DFT results

HSE03 gives SrCaRu2O6 (P4/mmm, #123) (remark: doubtful; another spin order may be lower) a total magnetic moment per formula unit of 4.0 Bohr magnetons.
r²SCAN+rVV10 gives hexagonal sodium phosphide a total magnetic moment per formula unit of 0.00 Bohr magnetons.
r²SCAN predicts that Li3BiNi2O6 (C2/m, #12) (remark: another spin order may be lower) has a total magnetic moment per formula unit of 4.00 Bohr magnetons.
r²SCAN predicts that YSc3O (P21/c, #14) has a total magnetic moment per formula unit of 0.00 Bohr magnetons.
r²SCAN predicts that Ba2WO4 (I4/mmm, #139) has a total magnetic moment per formula unit of 0.00 Bohr magnetons.
r²SCAN predicts that tantalum disilicide (I4/mmm, #139) has a total magnetic moment per formula unit of 0.00 Bohr magnetons.
GGA-PBE predicts that CrFeAl12 (Amm2, #38) has a total magnetic moment per formula unit of 0.00 Bohr magnetons.
r²SCAN gives RbAl6Si2F27 (R32, #155) a total magnetic moment per formula unit of 0.00 Bohr magnetons.
r²SCAN+U gives BeMnF4 (Cmcm, #63) a total magnetic moment per formula unit of 0.00 Bohr magnetons.
PBE+U gives MnVO3F (Cmcm, #63) (remark: another spin order may be lower) a total magnetic moment per formula unit of 5.00 Bohr magnetons.
r²SCAN gives Ti2Au3 (Cmcm) (remark: another spin order may be lower) a total magnetic moment per formula unit of 1.91 Bohr magnetons.
r²SCAN gives Cu6Cd3Sb4Se12 (R3, #146) a total magnetic moment per formula unit of 0.00 Bohr magnetons.
HSE gives HfCoPt2 (I4/mmm) a total magnetic moment per formula unit of 2.10 Bohr magnetons.
mBJ predicts that cubic perovskite AgNiF3 (Pm-3m, #221) has a total magnetic moment per formula unit of 0.00 Bohr magnetons.
r²SCAN+rVV10 gives Cs2AuF (Cmcm, #63) a total magnetic moment per formula unit of 0.00 Bohr magnetons.
r²SCAN+U gives V2O4F (Cc, #9) a total magnetic moment per formula unit of 0.00 Bohr magnetons.
GGA-PBE gives CoPd2Ni3 (Amm2, #38) (remark: another spin order may be lower) a total magnetic moment per formula unit of 4.52 Bohr magnetons.
r²SCAN predicts that CaPtSbO6 (P-31c) has a total magnetic moment per formula unit of 1.00 Bohr magnetons.
r²SCAN predicts that SrMn3Pt4O12 (Im-3, #204) (remark: another spin order may be lower) has a total magnetic moment per formula unit of 4.96 Bohr magnetons.
HSE gives La3SiO2N3 (Fmm2, #42) a total magnetic moment per formula unit of 0.00 Bohr magnetons.
r²SCAN predicts that SrCa(O2)2 (P4/mmm) has a total magnetic moment per formula unit of 0.00 Bohr magnetons.
GGA-PBEsol gives Zr3Cr2N5 (C2/m, #12) (remark: another spin order may be lower) a total magnetic moment per formula unit of 3.75 Bohr magnetons.
r²SCAN gives Ni4Pd5Cu (P4/mmm, #123) a total magnetic moment per formula unit of 5.06 Bohr magnetons.
r²SCAN+rVV10 predicts that PuCl6 (R-3, #148) has a total magnetic moment per formula unit of 2.00 Bohr magnetons.
r²SCAN predicts that CsBaVO4 (Pnma, #62) has a total magnetic moment per formula unit of 0.00 Bohr magnetons.
r²SCAN predicts that KInO2 (R-3m, #166) has a total magnetic moment per formula unit of 0.00 Bohr magnetons.
WC predicts that CaMnCl6 (R-3, #148) (remark: another spin order may be lower) has a total magnetic moment per formula unit of 3.00 Bohr magnetons.
r²SCAN gives AlReO4 (C2/m, #12) a total magnetic moment per formula unit of 0.00 Bohr magnetons.
r²SCAN predicts that Ag2PbMnCl6 (R-3, #148) (remark: another spin order may be lower) has a total magnetic moment per formula unit of 5.0 Bohr magnetons.
r²SCAN+U+rVV10 predicts that KNiCrF6 (Imma) has a total magnetic moment per formula unit of 1.00 Bohr magnetons.
r²SCAN+rVV10 gives Bi2Ga2Te5 (P-3m1) a total magnetic moment per formula unit of 0.00 Bohr magnetons.
r²SCAN predicts that NiPtAg2 (P4mm, #99) has a total magnetic moment per formula unit of 0.00 Bohr magnetons.